hexagonal AlZrO2N [No. 194] by DFT-HSE06 → cell volume 107.4 Å³, number of atoms in the cell 10, volume per atom 10.74 Å³
tetragonal Mg2ZnS2Se [No. 107] by OFR2 → cell volume 212.7 Å³, number of atoms in the cell 12
corundum-type In2O3 [R-3c] by DFT-PBEsol → cell volume (hexagonal axes, 30 atoms) 383.7 Å³, volume per atom 12.79 Å³
Cu3Au3As2 [Fmmm] by PET-MAD-S 1.6 (machine-learned potential) → cell volume (Z = 4) 832.6 Å³
cubic LaAgZn2 [No. 225] by DFT-r2SCAN → cell volume 330.2 Å³, number of atoms in the cell 16, volume per atom 20.63 Å³
tetragonal La3AuCu2 [No. 123] by DFT-HSE06 → cell volume 154.9 Å³, number of atoms in the cell 6
cubic Li3Ni4Ge4 [No. 217] by DFT-r2SCAN → cell volume (Z = 2) 347.8 Å³
tetragonal Zr2RuIn [No. 123] by optB86b-vdW → cell volume (Z = 1) 78.76 Å³
cubic CaLaBi2O6 [No. 225] by DFT-PBE → cell volume 682.6 Å³, number of atoms in the cell 40, volume per atom 17.07 Å³
trigonal MgCd3Te4 [No. 156] by DFT-r2SCAN → cell volume 279.4 Å³, number of formula units Z 1
hexagonal ZrMn6GaPb5 [No. 187] by optPBE-vdW (remark: not the ground state) → cell volume (Z = 1) 242.3 Å³, volume per atom 18.64 Å³
orthorhombic Rb2NiS2 [No. 71] by DFT-r2SCAN → cell volume 248.6 Å³, number of atoms in the cell 10